Calculated properties

## Sc2Mn4Si3C3 (C2/c)
r2SCAN results
distance to the convex hull: 83 meV/atom
cohesive energy: 5.20 eV per atom
N(E_F): 0.32 per eV per atom
γ_band: 9.0 mJ/(mol K²)
calculated density: 5.07 g/cm^3

## Ti2RuGa3 (P63/mmc)
r2SCAN results
distance to the convex hull: 74 meV/atom
cohesive energy: 4.53 eV per atom
N(E_F): 0.49 per eV per atom
γ_band: 6.90 mJ/(mol K²)
calculated density: 7.44 g/cm^3

## Zr2NbTe4 (C2/m)
r2SCAN+rVV10 results
distance to the convex hull: 58 meV/atom
cohesive energy: 4.97 eV per atom
N(E_F): 0.38 per eV per atom
γ_band: 6.23 mJ/(mol K²)
calculated density: 7.01 g/cm^3
formation enthalpy with spin-orbit coupling: -0.856 eV per atom

## La3Ni2B2N3 (I4/mmm)
r2SCAN results
vibrational contribution to the entropy at 50 K: 16 J/(mol K)
vibrational contribution to the entropy at 100 K: 65 J/(mol K)
vibrational contribution to the entropy at 200 K: 164 J/(mol K)
vibrational contribution to the entropy at 298 K: 240 J/(mol K)
vibrational contribution to the entropy at 600 K: 396 J/(mol K)
vibrational contribution to the entropy at 1000 K: 518 J/(mol K)

## MgRuAl4 (Pmma)
r2SCAN results
distance to the convex hull: 56 meV/atom
cohesive energy: 4.08 eV per atom
N(E_F): 0.26 per eV per atom
γ_band: 3.60 mJ/(mol K²)
calculated density: 3.96 g/cm^3

## CaMgPt (Pnma)
r2SCAN results
distance to the convex hull: 0.0 meV/atom
cohesive energy: 4.03 eV per atom
N(E_F): 0.34 per eV per atom
γ_band: 2.37 mJ/(mol K²)
calculated density: 6.64 g/cm^3
formation enthalpy with spin-orbit coupling: -0.838 eV per atom

## Ba2SrGa2As4 (C2/m)
r2SCAN+rVV10 results
Cv (T = 50 K): 96.3 J/(mol K)
Cv (T = 100 K): 169.2 J/(mol K)
Cv (T = 200 K): 207.9 J/(mol K)
Cv (T = 298 K): 216.9 J/(mol K)
Cv (T = 600 K): 222.3 J/(mol K)
Cv (T = 1000 K): 224.1 J/(mol K)

## β-SrCN2 (R-3m)
r2SCAN results
lowest ω_opt(Γ) (< 0 if imaginary): 207.0 cm-1
mean linear expansion coefficient α at 300 K: 7.526 ×10⁻⁶ K⁻¹
in-plane (⊥ c) coefficient of linear thermal expansion at 300 K: 12.62 ×10⁻⁶ K⁻¹
heat-capacity-weighted average of the mode Grüneisen parameters at 300 K: 0.800
C_p at 300 K: 70.36 J/(mol K)
S(298.15 K): 85.72 J/(mol K)

## ZrTiPdAu (P4mm)
r2SCAN results
distance to the convex hull: 81 meV/atom
cohesive energy: 5.03 eV per atom
N(E_F): 0.51 per eV per atom
γ_band: 4.76 mJ/(mol K²)
calculated density: 10.35 g/cm^3
formation enthalpy with spin-orbit coupling: -0.572 eV per atom

## Zr3Ni3Al2Ga (Amm2), keeping the Zr3Pt3Al2Ga lattice
PBEsol+DMFT results
γ_el: 11.385 mJ/(mol K²)

## Rh2CdHg3 (Cmmm), -3% uniaxial strain along [010]
PBEsol+DMFT results
γ_el: 5.430 mJ/(mol K²)

## Nb6Zn7 (R-3m)
r2SCAN results
distance to the convex hull: 0.0 meV/atom
cohesive energy: 3.97 eV per atom
N(E_F): 0.35 per eV per atom
γ_band: 10.8 mJ/(mol K²)
calculated density: 8.40 g/cm^3